r2SCAN meta-GGA predicts that orthorhombic W-Ta-Al compound W3Ta3Al2 (Pmm2, no. 25) has a conventional cell volume (Z = 1) of 130.2 Å³. GGA-PBEsol predicts that monoclinic MgGe3O7 (C2, no. 5) has a volume of the unit cell of 245.7 Å³ and a number of formula units Z of 2. LAK predicts that FeB-type manganese monoboride (Pnma, no. 62) has a volume of the unit cell (Z = 4) of 70.16 Å³. PET-OMAD-S (machine-learned potential) gives L21 AlRu2Nb a cell volume (Z = 4) of 229.6 Å³. r2SCAN meta-GGA gives rhombohedral Mg-Ni-Pd-Ag compound Mg4NiPd2Ag (R-3m, no. 166) a unit cell volume (hexagonal axes, Z = 3) of 378.0 Å³. r2SCAN+U gives rhombohedral Ba3NiO4 (barium nickel oxide) (R-3, no. 148) a unit cell volume (hexagonal axes) of 889.4 Å³ and a number of formula units Z of 6. r2SCAN meta-GGA gives orthorhombic sodium superoxide (Pbca, no. 61) a volume of the unit cell of 152.6 Å³ and a number of atoms in the cell of 12. HSEsol gives tetragonal Mn-Fe-Pd-Ni compound MnFe2PdNi2 (P4mm, no. 99) (remark: doubtful: it relaxed to a cell whose proportions differ from the given one's by over 8%) a volume of the conventional unit cell of 75.96 Å³ and a number of atoms in the cell of 6. HSE06+D3 gives orthorhombic bismuth(III) telluride (Immm, no. 71) a volume of the conventional unit cell of 333.1 Å³ and a number of atoms in the cell of 10. GGA-PBEsol gives ScAgAs2 (P4/nmm) a cell volume of 143.7 Å³ and a number of formula units Z of 2. SevenNet-0 (machine-learned potential) predicts that NbFe2Si (Fm-3m) has a conventional cell volume (16 atoms) of 196.9 Å³ and a volume per atom of 12.31 Å³. r2SCAN meta-GGA predicts that cubic indium(I) tetrafluoroborate (P213, no. 198) has a unit cell volume of 405.8 Å³, a number of atoms in the cell of 24 and a volume per atom of 16.91 Å³.